DFT results

Task: estimate the DFT-PBEsol result for RbCl2 [I4/mmm, #139].
Answer: volume of the unit cell (Z = 4) 408.8 Å³

Task: estimate the DFT-r2SCAN result for Zr4N5 [I4/m, #87].
Answer: volume of the unit cell (Z = 2) 234.9 Å³ and volume per atom 13.05 Å³

Task: estimate the DFT-r2SCAN result for cubic lithium sulfide.
Answer: volume of the unit cell (12 atoms) 184.3 Å³

Task: estimate the DFT-PBEsol result for LiBa2RuO6 [Fm-3m].
Answer: volume of the unit cell 508.4 Å³, number of atoms in the cell 40 and volume per atom 12.71 Å³

Task: estimate the r2SCAN+U result for La5Mg2Mn3O15 [P-1, #2].
Answer: volume of the unit cell (50 atoms) 588.0 Å³

Q: What does PET-OMAD-S (machine-learned potential) give for YScCu2 [Fm-3m, #225]?
A: The volume of the unit cell is 293.6 Å³ and the number of formula units Z is 4.

Q: What does DFT (LDA) give for Fe3Ni2Au3 [P2/m, #10]?
A: The volume of the unit cell is 103.6 Å³ and the number of formula units Z is 1.

Q: What does PBE+D4 give for CsRb3H4 [Pm-3m, #221]?
A: The volume of the unit cell is 224.2 Å³ and the number of formula units Z is 1.

Q: What does DFT-r2SCAN give for BaIn2Al [Cmcm, #63]?
A: The volume of the unit cell is 474.2 Å³ and the number of atoms in the cell is 16.

Task: estimate the r2SCAN+rVV10 result for NaAuSe [Fddd, #70].
Answer: volume of the unit cell (Z = 16) 1200 Å³

Task: estimate the HISS result for L12 Pt3Pb [Pm-3m].
Answer: volume of the unit cell 67.10 Å³, number of formula units Z 1 and volume per atom 16.77 Å³

Q: What does DFT-r2SCAN give for SrIrIn4 [Pmma, #51]?
A: The volume of the unit cell (Z = 2) is 291.4 Å³.

Q: What does DFT-r2SCAN give for Ba4SiGe3O12 [P1, #1]?
A: The volume of the unit cell is 336.6 Å³ and the number of formula units Z is 1.

Q: What does DFT (LDA) give for GaBAs2 [P-4m2, #115]?
A: The volume of the unit cell (4 atoms) is 70.00 Å³.

Q: What does DFT-PBEsol give for Ti5VPb2O [Cm, #8]?
A: The volume of the unit cell is 284.3 Å³ and the number of atoms in the cell is 18.

Task: estimate the r2SCANh result for Zn7AuTa16O48 [C2/m, #12].
Answer: volume of the unit cell 1660 Å³, number of atoms in the cell 144 and volume per atom 11.53 Å³